Computed values

Crystal; Space group; Method; Result
In₂Lu₆O; Fm3̄m; PET-MAD-S 1.6 (machine-learned potential); "unit cell volume (Z = 4) 828.2 Å³; volume per atom 23.01 Å³"
HgLi₂S₂Se₂Si; C2; DFT (PBEsol); "unit cell volume 355.1 Å³; number of atoms in the cell 16"
CuHfO₅V; Pnma; r2SCAN meta-GGA; "unit cell volume 416.3 Å³; number of atoms in the cell 32; volume per atom 13.01 Å³"
AlIr₄Sc₃; Pmmm; r2SCAN meta-GGA; "unit cell volume 126.0 Å³; number of atoms in the cell 8; volume per atom 15.75 Å³"
Br₆RbU; R3̄; r²SCAN+rVV10; unit cell volume (hexagonal axes, 24 atoms) 826.1 Å³
MnV; Pm3̄m; r2SCAN meta-GGA; "unit cell volume 23.31 Å³; number of formula units Z 1; volume per atom 11.65 Å³"
Cl₅Gd₃O₆Si₂; C2/m; r2SCAN meta-GGA; "unit cell volume (Z = 4) 1279 Å³; volume per atom 19.99 Å³"
CdGaPS; R3m; r2SCAN meta-GGA; "unit cell volume (hexagonal axes) 270.0 Å³; number of atoms in the cell 12"
Hf₄N₄Ta; I4/m; HISS; unit cell volume (Z = 2) 222.6 Å³
ordered HfTa₁.₅Nb₀.₅WSi₂; Pm; PET-OMAD-S (machine-learned potential); "unit cell volume 191.2 Å³; number of atoms in the cell 12"
GaMn₃N; Pm3̄m; DFT (PBEsol); unit cell volume (Z = 1) 51.73 Å³
Pt2CdAl; P4/mmm; DFT (PBEsol); "unit cell volume 61.71 Å³; number of formula units Z 1; volume per atom 15.43 Å³"